Computed values

| Crystal | Space group | Theory | ε_1 at 633 nm | Im(ε) at 633 nm |
|---|---|---|---|---|
| LaAuGa5 | P4/mmm | DFT-r2SCAN | -11 | 32 |